Simulation summary

monoclinic Co3Ir5 (space group C2/c), isolated Ca solute atom / r2SCAN / solution enthalpy ΔH_sol of calcium: 1.01 eV / enthalpy of solution of Ca at saturation: 2.65 eV / volume change per Ca solute atom: 6.9 Å3